inverse spinel Zn2SnO4 in Imma by r2SCAN+rVV10 => formation energy -1.8 eV/atom